First-principles data

Calculations on Cd4SeS3 (No. 160) with r2SCAN+rVV10 yield a band gap pressure coefficient of 33.8 meV/GPa, a calculated V(dE_g/dV) of -2.04 eV, a calculated hydrostatic deformation potential of the lowest direct gap (dE/d ln V) of -2.04 eV and a bulk modulus (K) of 60.5 GPa.
Calculations on Ca2Ti2SnO8 (No. 12) with DFT-r2SCAN yield a band gap pressure coefficient of 8.2 meV/GPa, a calculated V(dE_g/dV) of -1.06 eV and a bulk modulus (K) of 130 GPa.